Computed values

Compound  Space group  System  Method  Remark  Result  experiment
tetragonal perovskite TiSnO3  -  -  r²SCAN  -  convex hull distance ΔE_hull 94 meV per atom; atomization energy per atom 5.76 eV/atom; ρ_calc 5.37 g/cc; SOC-corrected formation energy -2.456 eV/atom  -
Li1 Os1 Pt1  P3m1  -  phonons alone in r2SCAN, at 300 K  -  electron MFP at room temperature from r²SCAN 15.6 nm  -
Bi1 In2 Sn1 Te4  P2/m  -  r2SCAN+rVV10  -  C_abs/V of a small sphere in water (400–700 nm) 10 μm²/μm³; C_abs/V of a small sphere in water (700–1350 nm) 2.8 μm²/μm³  -
Cr1 F4 In1  C2/c  -  HSE  -  calculated minimum vertical gap between the valence and conduction bands 2.03 eV  -
As1 Au1 La4 Te2  P2/m  -  r2SCAN+rVV10  -  bulk resistivity times mean free path along the axis where the product is largest 45.7 ×10⁻¹⁶ Ω m²; transport spin polarization 7 %  -
Eu1 Ge1 Ru1  P4/nmm  -  r²SCAN  -  imaginary part of the interband dielectric function at 3 eV 11; imaginary part of the interband dielectric function at 5 eV 8.1  -
D019 Fe3Sn  P63/mmc  +2.4% biaxial strain in the (0001) plane, other dimensions held  r²SCAN  -  lowest zone-center optical phonon frequency (negative if imaginary) 91.29 1/cm  -
As1 Hg1 Sb1  P3m1  -  optB86b-vdW  doubtful  electronic density of states near the Fermi level (within about 0.4 eV) 0.312 states/eV per atom  -
Ru1 Si1 Y1  P4/nmm  -  r²SCAN  -  electronic density of states near the Fermi level (within about 0.2 eV) 0.590 states/eV per atom; direction-averaged Drude plasma frequency 3.447 eV; Drude plasma frequency for light polarized in the basal plane 3.443 eV; unscreened plasma frequency along c 3.454 eV; mean ρ0 × λ over crystal directions 16.40 10⁻¹⁶ Ω m²; in-plane ρλ product 16.08 10⁻¹⁶ Ω m²  -
Ba4Co3NbO12  P1  -  r2SCAN+U  -  F_vib(50 K) 62 meV per atom; F_vib(100 K) 60 meV per atom; F_vib(200 K) 50 meV per atom; F_vib(298 K) 32 meV per atom; F_vib(600 K) -60 meV per atom; F_vib(1000 K) -237 meV per atom  -
Co1 Np1 Rb1 S3  P2_1/m  237Np Mössbauer effect  r2SCAN+rVV10  -  Np IS vs. NpAl2 6 mm/s  -
Co1 Nb2 S6  P-1  -  r2SCAN+rVV10  -  magnetic moment 0.00 μB/atom  -
Ge1 S4 Sc2  R-3m  -  r2SCAN+D3(BJ)  -  cell parameter a 3.557 Å; length of lattice vector c 43.35 Å; ρ_calc 3.049 g/cc; nearest-neighbor distance averaged over all atoms 2.432 Å  -
amorphous Mo55Ni17Ti17Co11  -  -  r²SCAN  a learned potential made the glass; some cells are partly ordered; this method failed its lab check  vibrational thermal conductivity at room temperature 0.79 W/(m·K)  -
O3 Y2  P2_1/m  -  r2SCAN shifted to the HSE06 gap  -  long-wavelength refractive index 1.96; ε_inf 3.84; index of refraction at 589 nm 1.99; long-wavelength refractive-index anisotropy 0.052; birefringence value (Δn) at λ = 589 nm 0.056; V-number 43  O3 Y2 (Ia-3): refractive index 1.92 (mean index), electronic permittivity 3.64
C16H18N4Na2O12V2  P-1  -  r2SCAN+rVV10  -  stiffness coefficient c24 -2.9 GPa; stiffness coefficient c25 3.1 GPa; stiffness coefficient c26 9.7 GPa; stiffness coefficient c34 3.5 GPa; stiffness coefficient c35 2.8 GPa; stiffness coefficient c36 1.7 GPa  -